First-principles data

| crystal | symmetry | functional | remark | directional harmonic mean hole mass ⟨1/mh*⟩⁻¹ [m_e] |
|---|---|---|---|---|
| CdSiCl6 | R-3 | MS2 | - | 1.843 |
| Na2AgRhCl6 | R3 | DFT-PBEsol | doubtful | 4.282 |